First-principles data

Q: What does r2SCAN+rVV10 shifted to the HSE06 gap give for Rb8O3F2 (C2/m)?
A: The long-wavelength index of refraction is 1.70, the high-frequency relative permittivity is 2.88, the n(589 nm) is 1.91, the optical birefringence (λ → ∞) is 0.050, the optical birefringence at 589 nm is 0.184 and the direct absorption onset at α = 1 μm⁻¹ is 2.12 eV.

Q: What does r2SCAN shifted to the HSE06 gap give for Ag$_{3}$Hf$_{2}$F$_{14}$ (P$\bar{1}$)?
A: The long-wavelength index of refraction is 1.75, the high-frequency relative permittivity is 3.05, the n(589 nm) is 1.87, the optical birefringence (λ → ∞) is 0.387, the optical birefringence at 589 nm is 0.594 and the Abbe value is 5.5.

Q: What does r2SCAN+rVV10 shifted to the HSE06 gap give for CsCuZnSe2 (Cmme)?
A: The long-wavelength index of refraction is 2.25, the high-frequency relative permittivity is 5.05, the n(589 nm) is 2.36, the optical birefringence (λ → ∞) is 0.099, the optical birefringence at 589 nm is 0.135 and the Abbe value is 15.

Q: What does r2SCAN+rVV10 shifted to the HSE06 gap give for Cs$_{2}$K$_{2}$BeAs$_{2}$ (R$\bar{3}$m)?
A: The long-wavelength index of refraction is 2.22, the high-frequency relative permittivity is 4.91, the n(589 nm) is 2.54, the optical birefringence (λ → ∞) is 0.175, the optical birefringence at 589 nm is 0.358 and the direct absorption onset at α = 1 μm⁻¹ is 2.40 eV.

Task: estimate the r2SCAN shifted to the HSE06 gap+SOC result for SrHfTe3 (C2/m).
Answer: long-wavelength index of refraction 2.88, high-frequency relative permittivity 8.28, n(589 nm) 3.88, optical birefringence (λ → ∞) 0.292, optical birefringence at 589 nm 1.141 and direct absorption onset at α = 1 μm⁻¹ 1.66 eV

Task: estimate the r2SCAN+rVV10 shifted to the HSE06 gap result for LiBaSbS$_{3}$ (Pbam).
Answer: long-wavelength index of refraction 2.31, high-frequency relative permittivity 5.31, n(589 nm) 2.45, optical birefringence (λ → ∞) 0.029, optical birefringence at 589 nm 0.040 and Abbe value 11

Task: estimate the r2SCAN+rVV10 shifted to the HSE06 gap result for Tl$_{2}$AgBr$_{2}$Cl (Cmc2$_{1}$).
Answer: long-wavelength index of refraction 2.17, high-frequency relative permittivity 4.69, n(589 nm) 2.27, optical birefringence (λ → ∞) 0.001, optical birefringence at 589 nm 0.001 and Abbe value 14

Q: What does r2SCAN shifted to the HSE06 gap give for NaF$_{2}$ (Immm)?
A: The long-wavelength index of refraction is 1.69, the high-frequency relative permittivity is 2.85, the n(589 nm) is 1.80, the optical birefringence (λ → ∞) is 0.997, the optical birefringence at 589 nm is 1.239 and the direct absorption onset at α = 1 μm⁻¹ is 4.01 eV.

Q: What does r2SCAN+rVV10 shifted to the HSE06 gap give for Cs$_{2}$AuTaS$_{4}$ (Fddd)?
A: The long-wavelength index of refraction is 2.16, the high-frequency relative permittivity is 4.67, the n(589 nm) is 2.28, the optical birefringence (λ → ∞) is 0.168, the optical birefringence at 589 nm is 0.198 and the Abbe value is 12.

Q: What does r2SCAN+rVV10 shifted to the HSE06 gap give for PbHg$_{2}$Cl$_{6}$ (P$\bar{1}$)?
A: The long-wavelength index of refraction is 1.99, the high-frequency relative permittivity is 3.96, the n(589 nm) is 2.05, the optical birefringence (λ → ∞) is 0.200, the optical birefringence at 589 nm is 0.216 and the Abbe value is 22.

Task: estimate the r2SCAN+U shifted to the HSE06 gap result for Ca4MnFe3Si10O30 (P1).
Answer: long-wavelength index of refraction 1.74, high-frequency relative permittivity 3.04, n(589 nm) 1.78, optical birefringence (λ → ∞) 0.059, optical birefringence at 589 nm 0.081 and direct absorption onset at α = 1 μm⁻¹ 2.82 eV

Task: estimate the r2SCAN shifted to the HSE06 gap result for LiHfPtIn (F$\bar{4}$3m).
Answer: long-wavelength index of refraction 3.90, high-frequency relative permittivity 15.2, n(589 nm) 5.21, direct absorption onset at α = 1 μm⁻¹ 2.28 eV, theoretical absorption onset relative to the band gap 0.88 eV and direct absorption onset at α = 10 μm⁻¹ 2.30 eV

Q: What does r2SCAN shifted to the HSE06 gap+SOC give for YI$_{3}$ (R$\bar{3}$)?
A: The long-wavelength index of refraction is 2.09, the high-frequency relative permittivity is 4.35, the n(589 nm) is 2.18, the optical birefringence (λ → ∞) is 0.027, the optical birefringence at 589 nm is 0.037 and the Abbe value is 15.

Q: What does r2SCAN+rVV10 shifted to the HSE06 gap give for C5H6N2S (C2/c)?
A: The long-wavelength index of refraction is 1.94, the high-frequency relative permittivity is 3.74, the n(589 nm) is 2.04, the optical birefringence (λ → ∞) is 0.396, the optical birefringence at 589 nm is 0.515 and the Abbe value is 11.

Q: What does r2SCAN+rVV10 shifted to the HSE06 gap give for C$_{16}$H$_{12}$N$_{8}$Zn (C2/c)?
A: The long-wavelength index of refraction is 1.72, the high-frequency relative permittivity is 2.97, the n(589 nm) is 1.76, the optical birefringence (λ → ∞) is 0.137, the optical birefringence at 589 nm is 0.146 and the Abbe value is 30.

Task: estimate the r2SCAN+rVV10 shifted to the HSE06 gap result for ordered RbI$_{0.5}$Cl$_{0.5}$ (R$\bar{3}$m).
Answer: long-wavelength index of refraction 1.64, high-frequency relative permittivity 2.70, n(589 nm) 1.67, optical birefringence (λ → ∞) 0.008, optical birefringence at 589 nm 0.009 and Abbe value 33

Q: What does r2SCAN+U shifted to the HSE06 gap give for K2FeF5·H2O (C2/c)?
A: The long-wavelength index of refraction is 1.45, the high-frequency relative permittivity is 2.10, the n(589 nm) is 1.46, the optical birefringence (λ → ∞) is 0.030, the optical birefringence at 589 nm is 0.031 and the Abbe value is 57.

Task: estimate the r2SCAN+rVV10 shifted to the HSE06 gap result for Na3AlSe3 (P21/c).
Answer: long-wavelength index of refraction 2.06, high-frequency relative permittivity 4.23, n(589 nm) 2.14, optical birefringence (λ → ∞) 0.023, optical birefringence at 589 nm 0.028 and Abbe value 17

Q: What does r2SCAN+rVV10 shifted to the HSE06 gap give for Fr$_{5}$Rb$_{3}$H$_{8}$ (R$\bar{3}$m)?
A: The long-wavelength index of refraction is 1.75, the high-frequency relative permittivity is 3.05, the n(589 nm) is 1.82, the optical birefringence (λ → ∞) is 0.002, the optical birefringence at 589 nm is 0.004 and the Abbe value is 12.

Task: estimate the r2SCAN shifted to the HSE06 gap result for Sr$_{3}$Hf$_{2}$TiO$_{9}$ (P$\bar{3}$m1).
Answer: long-wavelength index of refraction 2.03, high-frequency relative permittivity 4.11, n(589 nm) 2.07, optical birefringence (λ → ∞) 0.001, optical birefringence at 589 nm 0.001 and Abbe value 32

Q: What does r2SCAN+rVV10 shifted to the HSE06 gap give for Tl2ZnSnTe4 (I-42m)?
A: The long-wavelength index of refraction is 3.49, the high-frequency relative permittivity is 12.2, the n(589 nm) is 4.57, the optical birefringence (λ → ∞) is 0.228, the optical birefringence at 589 nm is 1.213 and the direct absorption onset at α = 1 μm⁻¹ is 1.29 eV.

Task: estimate the r2SCAN+U shifted to the HSE06 gap result for Na2LiUO4 (I4/mmm).
Answer: long-wavelength index of refraction 1.83, high-frequency relative permittivity 3.36, n(589 nm) 1.87, optical birefringence (λ → ∞) 0.112, optical birefringence at 589 nm 0.114 and Abbe value 37

Q: What does r2SCAN+U shifted to the HSE06 gap give for Fe3(PO4)2·4H2O (P21/c)?
A: The long-wavelength index of refraction is 1.67, the high-frequency relative permittivity is 2.78, the n(589 nm) is 1.68, the optical birefringence (λ → ∞) is 0.028, the optical birefringence at 589 nm is 0.029 and the Abbe value is 57.
Experimentally, it has a refractive index of 1.675 (ludlamite, at 589 nm, single tabulated value) and a size of the birefringence of 0.04 (ludlamite, single crystal, at 589 nm).

Task: estimate the r2SCAN shifted to the HSE06 gap+SOC result for Pb4SnF10 (R-3m).
Answer: long-wavelength index of refraction 1.85, high-frequency relative permittivity 3.44, n(589 nm) 1.90, optical birefringence (λ → ∞) 0.001, optical birefringence at 589 nm 0.001 and Abbe value 27

Q: What does r2SCAN shifted to the HSE06 gap+SOC give for CaThN$_{2}$ (I4$_{1}$/amd)?
A: The long-wavelength index of refraction is 2.55, the high-frequency relative permittivity is 6.49, the n(589 nm) is 2.80, the optical birefringence (λ → ∞) is 0.010, the optical birefringence at 589 nm is 0.029 and the direct absorption onset at α = 1 μm⁻¹ is 2.24 eV.

Task: estimate the r2SCAN shifted to the HSE06 gap result for Ba3Lu2MoO9 (P-3m1).
Answer: long-wavelength index of refraction 2.13, high-frequency relative permittivity 4.55, n(589 nm) 2.21, optical birefringence (λ → ∞) 0.006, optical birefringence at 589 nm 0.012 and Abbe value 17

Task: estimate the r2SCAN+rVV10 shifted to the HSE06 gap result for YTa$_{6}$Cl$_{18}$ (R$\bar{3}$).
Answer: long-wavelength index of refraction 2.32, high-frequency relative permittivity 5.39, n(589 nm) 1.72 and optical birefringence (λ → ∞) 0.001

Q: What does r2SCAN+rVV10 shifted to the HSE06 gap give for NaSr2LaS4 (P2/m)?
A: The long-wavelength index of refraction is 2.17, the high-frequency relative permittivity is 4.69, the n(589 nm) is 2.27, the optical birefringence (λ → ∞) is 0.069, the optical birefringence at 589 nm is 0.083 and the direct absorption onset at α = 1 μm⁻¹ is 3.42 eV.

Task: estimate the r2SCAN shifted to the HSE06 gap result for NaHgPO4 (Cmcm).
Answer: long-wavelength index of refraction 1.80, high-frequency relative permittivity 3.22, n(589 nm) 1.83, optical birefringence (λ → ∞) 0.180, optical birefringence at 589 nm 0.202 and Abbe value 35

Q: What does r2SCAN shifted to the HSE06 gap give for Na₄US₅ (I4/m)?
A: The long-wavelength index of refraction is 2.37, the high-frequency relative permittivity is 5.59, the n(589 nm) is 2.85, the optical birefringence (λ → ∞) is 0.009, the optical birefringence at 589 nm is 0.320 and the direct absorption onset at α = 1 μm⁻¹ is 2.18 eV.

Task: estimate the r2SCAN shifted to the HSE06 gap result for K3YTa2O8 (P-3m1).
Answer: long-wavelength index of refraction 1.75, high-frequency relative permittivity 3.05, n(589 nm) 1.77, optical birefringence (λ → ∞) 0.065, optical birefringence at 589 nm 0.069 and Abbe value 44

Q: What does r2SCAN shifted to the HSE06 gap+SOC give for W2MoSe4S2 (P3m1)?
A: The long-wavelength index of refraction is 3.42, the high-frequency relative permittivity is 11.7, the n(589 nm) is 4.18, the optical birefringence (λ → ∞) is 0.747, the optical birefringence at 589 nm is 1.442 and the direct absorption onset at α = 1 μm⁻¹ is 1.68 eV.